Calculated properties

Compound; Space group; Method; Remark; Result
orthorhombic Co5Ag3; No. 65; EAM (force field); -; volume of the conventional unit cell (16 atoms) 217.8 Å³
tetragonal KRb3Ag4Se4; No. 107; HSE06 hybrid DFT; -; "volume of the conventional unit cell (24 atoms) 676.4 Å³; volume per atom 28.18 Å³"
orthorhombic Sr3WN4; No. 31; r2SCAN meta-GGA; -; "volume of the conventional unit cell 310.6 Å³; number of formula units Z 2"
orthorhombic Fe2Ni; No. 62; PET-OMat-S (machine-learned potential); -; volume of the conventional unit cell (12 atoms) 137.3 Å³
tetragonal Mg2MnWN4; No. 139; r2SCAN meta-GGA; -; "volume of the conventional unit cell 157.9 Å³; number of formula units Z 2; volume per atom 9.870 Å³"
triclinic Pb2HfZrO6; No. 1; SevenNet-0 (machine-learned potential); -; "volume of the conventional unit cell 148.0 Å³; number of formula units Z 1"
orthorhombic In3AlP2Sb2; No. 25; r²SCAN+SOC; -; "volume of the conventional unit cell 229.4 Å³; number of formula units Z 1; volume per atom 28.68 Å³"
Au2Cu2SnBi; I4mm; r2SCAN meta-GGA; -; volume of the conventional unit cell (Z = 2) 230.2 Å³
trigonal Sc3SbBi2; No. 164; DFT-LDA; -; volume of the conventional unit cell (6 atoms) 148.5 Å³
rhombohedral Rb2PoTe3O12; No. 166; r2SCAN meta-GGA; -; "volume of the conventional unit cell (hexagonal axes) 852.1 Å³; number of atoms in the cell 54"
hexagonal AlBAs2; No. 187; vdW-DF-C09; -; "volume of the conventional unit cell 91.70 Å³; number of atoms in the cell 4"
orthorhombic U2O2Cl5; No. 65; LDA+U; -; "volume of the conventional unit cell 463.3 Å³; number of formula units Z 2"
orthorhombic CdHgSeTe; No. 25; Stillinger-Weber (force field); -; "volume of the conventional unit cell 123.1 Å³; number of atoms in the cell 4"
RuNb4VN6; P3m1; DFT (PBEsol); -; volume of the conventional unit cell (Z = 1) 120.5 Å³
monoclinic Rb2CuAuBr6; No. 12; HSEsol; -; volume of the conventional unit cell (20 atoms) 631.8 Å³
monoclinic NaLiSc2Hf4O12; No. 6; MACE-MPA-0 (machine-learned potential); -; "volume of the conventional unit cell 238.3 Å³; number of formula units Z 1"
Ta7Cu6; R-3m; PET-OMat-S (machine-learned potential); -; "volume of the conventional unit cell (hexagonal axes) 591.3 Å³; number of atoms in the cell 39; volume per atom 15.16 Å³"
trigonal TiZrSe4; No. 164; rev-vdW-DF2; -; volume of the conventional unit cell (6 atoms) 141.7 Å³
trigonal TaWSSe3; No. 156; r²SCAN+rVV10; -; volume of the conventional unit cell (6 atoms) 124.7 Å³
orthorhombic YPtRh2O6; No. 65; r2SCAN meta-GGA; -; "volume of the conventional unit cell 234.2 Å³; number of formula units Z 2"
ZrP12; Fm-3m; r²SCAN+rVV10+SOC; -; volume of the conventional unit cell (52 atoms) 1000 Å³
Li3AuS2; R32; SG4; -; volume of the conventional unit cell (hexagonal axes, Z = 3) 391.3 Å³
tetragonal SrCaCrTiO6; No. 86; r²SCAN+U; -; "volume of the conventional unit cell 448.4 Å³; number of atoms in the cell 40; volume per atom 11.21 Å³"
orthorhombic YFe10Si2; No. 71; r2SCAN meta-GGA; -; "volume of the conventional unit cell 336.4 Å³; number of formula units Z 2"
tetragonal Fe7Pd9; No. 139; DFT (PBEsol); not the ground state; "volume of the conventional unit cell 429.5 Å³; number of formula units Z 2"
orthorhombic YZn3; No. 62; r2SCAN meta-GGA; -; volume of the conventional unit cell (16 atoms) 289.1 Å³
monoclinic CoS2Cl2; No. 12; MACE-MPA-0 (machine-learned potential); -; "volume of the conventional unit cell 436.8 Å³; number of formula units Z 4"
tetragonal PtZn2In; No. 119; DFT-LDA; -; "volume of the conventional unit cell (Z = 2) 120.8 Å³; volume per atom 15.10 Å³"
trigonal MoRu2Pt2Al4; No. 156; PET-OMat-S (machine-learned potential); -; volume of the conventional unit cell (Z = 1) 156.6 Å³
hexagonal Pb2CGe; No. 186; DFT-LDA; -; volume of the conventional unit cell (Z = 2) 182.8 Å³
orthorhombic BaZnF4; No. 36; HSE06 hybrid DFT; -; "volume of the conventional unit cell 365.5 Å³; number of atoms in the cell 24; volume per atom 15.23 Å³"
tetragonal Rb2NaLiTe2; No. 115; DFT (PBEsol); -; "volume of the conventional unit cell 204.9 Å³; number of atoms in the cell 6"